DFT results

r²SCAN+U gives Sr2YWO6 (C2/m) (remark: has imaginary modes) a most imaginary phonon frequency of -56 cm-1 and a highest phonon frequency of 808 cm-1.